DFT results

Q: What does r2SCAN give for rubidium gold bromide (RbAuBr$_{3}$) (I4/mmm, No. 139)?
A: The unit cell volume (20 atoms) is 674.6 Å³ and the volume per atom is 33.73 Å³.

Task: estimate the r2SCAN+rVV10 result for Li$_{24}$Zr$_{6}$O$_{19}$(O$_{2}$)$_{5}$ (Cm, No. 8).
Answer: volume of the conventional unit cell 1106 Å³, number of formula units Z 2 and volume per atom 9.370 Å³

Q: What does HSE06 give for intermetallic Li$_{3}$Ga (Fm-3m, No. 225)?
A: The volume of the unit cell is 256.6 Å³ and the number of formula units Z is 4.

Q: What does MACE-MPA-0 (machine-learned potential) give for zirconium chromium phosphide (ZrCrP) (Pnma, No. 62)?
A: The cell volume V is 177.8 Å³, the number of formula units Z is 4 and the volume per atom is 14.82 Å³.

Q: What does vdW-DF2 give for Sn$_{2}$Cd$_{3}$SSe$_{4}$ (R3m, No. 160)?
A: The unit cell volume (hexagonal axes, Z = 3) is 822.4 Å³.

Q: What does r2SCAN give for zinc telluride (ZnTe)?
A: The unit cell volume is 228.5 Å³ and the number of atoms in the cell is 8.

Q: What does r2SCAN give for EuInAlGe2 (P3m1)?
A: The volume of the conventional unit cell is 119.9 Å³, the number of formula units Z is 1 and the volume per atom is 23.99 Å³.

Task: estimate the r2SCANh result for B1 cadmium monoxide.
Answer: volume of the conventional unit cell (8 atoms) 103.4 Å³ and volume per atom 12.92 Å³

Q: What does rSCAN give for Re3B (Cmcm)?
A: The conventional cell volume (Z = 4) is 197.5 Å³ and the volume per atom is 12.34 Å³.

Task: estimate the SevenNet-l3i5 (machine-learned potential) result for intermetallic Zr$_{8}$Bi (I4/mmm, No. 139).
Answer: unit cell volume 430.8 Å³ and number of atoms in the cell 18

Q: What does PBEsol give for Hg4CdS5 (R3m)?
A: The cell volume (hexagonal axes, 30 atoms) is 756.8 Å³ and the volume per atom is 25.23 Å³.

Q: What does r2SCAN give for Sc2Mn7 (P1)?
A: The cell volume V is 147.3 Å³ and the number of atoms in the cell is 9.

Q: What does PBEsol give for BaSb$_{7}$O$_{9}$ (P4/mmm, No. 123)?
A: The unit cell volume is 273.5 Å³ and the number of atoms in the cell is 17.

Task: estimate the r2SCAN+U result for sodium mercury titanium fluoride (NaHg$_{2}$TiF$_{6}$) (P-1, No. 2).
Answer: volume of the unit cell (Z = 2) 352.8 Å³

Q: What does GAM give for intermetallic TiCoCuZn (F-43m, No. 216) (remark: doubtful)?
A: The cell volume (16 atoms) is 213.8 Å³.

Q: What does HSE06 give for Na$_{6}$Si$_{2}$H$_{5}$S$_{4}$F (C2, No. 5)?
A: The unit-cell volume is 622.1 Å³ and the number of atoms in the cell is 36.

Task: estimate the r2SCAN result for B2 titanium monoaluminide (Pm-3m, No. 221).
Answer: volume of the unit cell 31.90 Å³, number of formula units Z 1 and volume per atom 15.95 Å³

Q: What does PBEsol give for Sc3CoC4 (Immm)?
A: The volume of the unit cell is 172.7 Å³ and the number of formula units Z is 2.

Q: What does PBEsol+D3(BJ) give for MgZnO2 (P3m1)?
A: The conventional cell volume is 46.71 Å³, the number of atoms in the cell is 4 and the volume per atom is 11.68 Å³.

Q: What does PBE give for K2OsI5Br (#107)?
A: The unit cell volume (Z = 2) is 714.6 Å³ and the volume per atom is 39.70 Å³.

Task: estimate the rSCAN result for zirconium rhodium boride (ZrRh$_{3}$B) (Pm-3m, No. 221).
Answer: cell volume V (5 atoms) 69.88 Å³ and volume per atom 13.98 Å³

Q: What does r2SCAN give for scandium gallium arsenide (ScGa$_{5}$As) (Pmmm, No. 47)?
A: The unit-cell volume is 1437 Å³ and the number of atoms in the cell is 70.

Q: What does AM05 give for Ga$_{4}$AlAsSb$_{4}$ (R3m, No. 160)?
A: The unit-cell volume (hexagonal axes) is 832.1 Å³, the number of formula units Z is 3 and the volume per atom is 27.74 Å³.

Task: estimate the PBE result for lithium nickel zinc silicide (Li$_{4}$NiZnSi$_{2}$) (P-3m1, No. 164).
Answer: conventional cell volume 236.0 Å³ and number of formula units Z 2